Formula	Symmetry	System	Functional	Surface energy σ [J/m²]
K2SiAs2	Ibam	(010) surface	DFT-r2SCAN	0.2